Crystal	Symmetry	Case	Theory	Remark	Result
trigonal MoAlSbO$_{6}$	P$\bar{3}$1c	-	r²SCAN	-	magnetic moment 0.0 μB per atom
rhombohedral Y$_{2}$LaP	R$\bar{3}$m	-	r2SCAN+rVV10	-	average volume per atom 31 Å^3/atom
tetragonal NiPt$_{3}$MnFe	P4mm	-	r2SCAN-L	not the ground state	density of states N(E) averaged over approximately E$_{F}$ ± 0.2 eV 0.977 states/eV per atom; spin polarization P close to the Fermi level -38.27 %; largest atomic spin magnetic moment 3.746 Bohr magnetons
Ca2Sb2O7	P21	-	GGA-PBEsol	-	lowest zone-center optical phonon frequency (negative if imaginary) 50.09 cm^-1
monoclinic C$_{17}$H$_{17}$NO$_{4}$Zn	C2	self-trapped hole	r2SCAN+rVV10	-	polaron self-trapping energy 0.49 eV; level energy relative to the VBM (E − E$_{VBM}$) 1.55 eV; lattice distortion energy 1.06 eV
triclinic C$_{10}$H$_{28}$N$_{32}$O$_{8}$	P$\bar{1}$	-	r2SCAN+rVV10	-	2p orbital population per C atom (occupied states) 2.0; normalized first moment of the occupied C 2p projected density of states about the VBM -6.76 eV; 1s orbital population per H atom (occupied states) 0.4; normalized first moment of the occupied H 1s projected density of states about the VBM -8.13 eV; 2p orbital population per O atom (occupied states) 4.7; normalized first moment of the occupied O 2p projected density of states about the VBM -4.25 eV
W4Rh	R-3m	-	GGA-PBEsol	without LO-TO splitting	top zone-centre optical mode 190 cm^-1
tetragonal ordered Ga$_{0.4}$Al$_{0.6}$Bi	I$\bar{4}$m2	-	r²SCAN	-	lowest zone-center optical phonon frequency (negative if imaginary) 34.99 cm^-1
triclinic AlAg$_{2}$AsS$_{4}$	P1	-	r2SCAN shifted to the HSE06 gap	-	RI at 589 nm (almost normal to the bc plane) 2.68; refractive index at 589 nm at 36° to the c axis 2.82; index of refraction at 53° to the b-axis for a wavelength of 589 nm 2.87
orthorhombic HgSrBaAs$_{2}$	Cmc2$_{1}$	-	r2SCAN+rVV10	-	5p orbital population per Ba atom (occupied states) 6.0; normalized first moment of the occupied Ba 5p projected density of states about the VBM -13.48 eV; 5d orbital population per Hg atom (occupied states) 9.9; normalized first moment of the occupied Hg 5d projected density of states about the VBM -7.22 eV; 4s orbital population per As atom (occupied states) 1.8; normalized first moment of the occupied As 4s projected density of states about the VBM -10.06 eV
rhombohedral ordered HfGa$_{0.5}$Al$_{1.5}$	R$\bar{3}$m	-	r²SCAN	-	principal EFG component V$_{zz}$ at the Hf site -1.34 ×10²¹ V/m²; quadrupole asymmetry parameter for hafnium 0.00; Hf quadrupolar coupling constant C$_{Q}$ (absolute value) 110 MHz; highest pure quadrupole resonance frequency of hafnium 23.5 MHz; principal EFG component V$_{zz}$ at the Ga site 0.88 ×10²¹ V/m²; quadrupole asymmetry parameter for gallium 0.00
ζ′-GaAg$_{2}$	-	-	r²SCAN	metallic, and in good metals electrons carry most of the heat	bulk-to-shear modulus ratio 3.51; longitudinal sound velocity 3.78 km/s; transverse sound velocity 1.72 km/s; Debye sound velocity v$_{D}$ 1.93 km/s; Debye temperature θ$_{D}$ 225 K; κ$_{min}$ 0.61 W/(m K)